{"compound": "calcium titanate", "space_group": "P4mm, No. 99", "method": "rigid-ion Morse (force field)", "remark": "doubtful", "volume of the unit cell [Å³]": 56.97, "number of formula units Z": 1}
{"compound": "CSi5", "space_group": "Imm2, No. 44", "method": "GGA-PBEsol", "volume of the unit cell (12 atoms) [Å³]": 194.5, "volume per atom [Å³]": 16.21}
{"compound": "iron iridium nickel germanide (FeIr2Ni4Ge)", "space_group": "P4/mmm, No. 123", "method": "GGA-PBE", "volume of the unit cell (8 atoms) [Å³]": 99.30}
{"compound": "thallium chloride", "space_group": "Fm-3m, No. 225", "method": "GGA-PBEsol", "volume of the unit cell (8 atoms) [Å³]": 253.4}